B₂Co₂Hf (I4/mmm) was studied in r2SCAN meta-GGA, where its reflectance at a wavelength of 450 nm equals 49 %, its reflectance at a wavelength of 550 nm equals 57 %, its reflectance at a wavelength of 633 nm equals 61 % and its reflectance at a wavelength of 650 nm equals 61 %. ZrTiTe4 (P2/m) (-3% uniaxial strain along [001], other dimensions held) was studied in HSE06+D3(BJ), where its frequency of the lowest Γ-point optical mode (negative values denote imaginary frequencies) equals 76.07 cm⁻¹. Ba₃O₉PbSn₂ (P3̄m1) was studied in HSE06 hybrid DFT, where its calculated minimum vertical gap between the valence and conduction bands equals 1.55 eV, its calculated band-gap energy (incl. SOC) equals 1.35 eV and its calculated smallest direct gap including spin–orbit coupling (SOC) equals 1.54 eV. Within r2SCAN with spin–orbit coupling, n-type carriers in ordered Ba₀.₅Ca₀.₅O (Pnma) is found to have a peak τ-scaled power factor σS²/τ at 600 K under the constraint abs(S) ≥ 100 μV K⁻¹ of 10 ×10¹⁰ W/(m K² s).